{"formula": "Na3InF6", "sg": "P21/c", "xc": "r2SCAN+rVV10", "volume [Å³/atom]": 12.9}
{"formula": "Ag2ZnGeTeS3", "sg": "Cm", "xc": "r2SCAN+rVV10", "shear modulus [GPa]": 18, "Young's modulus [GPa]": 49}